First-principles data

Crystal & Symmetry & Theory & ρ(300 K) for 8 nm × 8 nm wire from r2SCAN [micro-ohm cm] \\
\hline
TaTi$_{3}$C$_{4}$ & Pm$\bar{3}$m & r²SCAN & 20.8 \\